Formula  Space group  Functional  in-plane electron effective mass m*ab [m0]  Electron effective mass along c [m0]
YMnO3  #185  r2SCAN+U  0.68  11